Computed values

| Crystal | Space group | Functional | Result |
|---|---|---|---|
| tetragonal PaPSe | I4/mmm, tetragonal | DFT (r2SCAN) | sizes of spin moments (with spin-orbit coupling, Pa) 0.02 μB |
| rhombohedral Sc$_4$FePd$_2$Zn | R$\bar{3}$m, rhombohedral | DFT-PBEsol | computed band gap 0.00 eV |